Computed values

We ran r2SCAN+rVV10 on Rb4Ga2S5 in P-1 and found that its electrons per atom (filled shells, Rb 4p) is 6.0, its band centre from the valence band top (filled shells, Rb 4p) is -10.18 eV, its electrons per atom (filled shells, Ga 4s) is 0.9, its band centre from the valence band top (filled shells, Ga 4s) is -6.94 eV, its electrons per atom (filled shells, Ga 4p) is 1.7 and its electrons per atom (filled shells, S 3p) is 5.0.
When PuPtH6 in R-3m is calculated with r2SCAN, the electrons per atom (filled shells, H 1s) is 1.1 and the band centre from the Fermi level (filled shells, H 1s) is -6.05 eV.
We ran r2SCAN on La2Cu4Sn3Ge in P-4m2 and found that its electrons per atom (filled shells, Sn 5s) is 1.4, its band centre from the Fermi level (filled shells, Sn 5s) is -7.63 eV, its electrons per atom (filled shells, Sn 5p) is 3.1, its band centre from the Fermi level (filled shells, Sn 5p) is -2.74 eV, its electrons per atom (filled shells, Ge 4s) is 1.6 and its band centre from the Fermi level (filled shells, Ge 4s) is -8.34 eV.
We ran r2SCAN on La2Ir4InGe3 in P-4m2 and found that its electrons per atom (filled shells, In 5s) is 1.1, its band centre from the Fermi level (filled shells, In 5s) is -6.30 eV, its electrons per atom (filled shells, In 5p) is 2.0, its band centre from the Fermi level (filled shells, In 5p) is -3.98 eV, its electrons per atom (filled shells, Ge 4s) is 1.4 and its band centre from the Fermi level (filled shells, Ge 4s) is -9.39 eV.
When Mg4Pd4Pt5 in I4/m is calculated with r2SCAN, the electrons per atom (filled shells, Pd 4d) is 9.5, the band centre from the Fermi level (filled shells, Pd 4d) is -2.70 eV, the electrons per atom (filled shells, Pt 5d) is 9.2 and the band centre from the Fermi level (filled shells, Pt 5d) is -3.00 eV.
We ran r2SCAN+rVV10 on Rb2AgSb in Cmcm and found that its electrons per atom (filled shells, Rb 4p) is 6.0, its band centre from the valence band top (filled shells, Rb 4p) is -11.91 eV, its electrons per atom (filled shells, Ag 4d) is 9.9, its band centre from the valence band top (filled shells, Ag 4d) is -3.83 eV, its electrons per atom (filled shells, Sb 5s) is 1.7 and its band centre from the valence band top (filled shells, Sb 5s) is -8.07 eV.
We ran r2SCAN on Th3SnC in Cmcm and found that its electrons per atom (filled shells, Th 6d) is 2.7, its band centre from the Fermi level (filled shells, Th 6d) is -1.91 eV, its electrons per atom (filled shells, Th 5f) is 0.4, its band centre from the Fermi level (filled shells, Th 5f) is -1.51 eV, its electrons per atom (filled shells, Sn 5s) is 1.3 and its band centre from the Fermi level (filled shells, Sn 5s) is -7.36 eV.
We ran r2SCAN on Ba3Pt4Al4 in Cmcm and found that its electrons per atom (filled shells, Ba 5p) is 6.0, its band centre from the Fermi level (filled shells, Ba 5p) is -13.91 eV, its electrons per atom (filled shells, Pt 5d) is 9.2, its band centre from the Fermi level (filled shells, Pt 5d) is -3.40 eV, its electrons per atom (filled shells, Al 3p) is 2.3 and its band centre from the Fermi level (filled shells, Al 3p) is -3.40 eV.